Simulation summary

Crystal	Symmetry	Method	Volume of the conventional unit cell [Å³]	Number of formula units Z	Volume per atom [Å³]
sulvanite-type Cu$_3$Se$_4$Ta	P$\bar{4}$3m	r2SCAN+rVV10	176.7	1	22.09